r2SCAN shifted to the HSE06 gap predicts that In2TeO6 in P321 has an onset of direct absorption at 1 per μm of 3.59 eV, a calculated onset above band gap of 0.50 eV, an onset of direct absorption at 10 per μm of 4.78 eV, a direct absorption at 589 nm of 0.00 per μm and an efficiency of an ideal solar cell 0.5 μm thick by direct absorption of 1.2 %.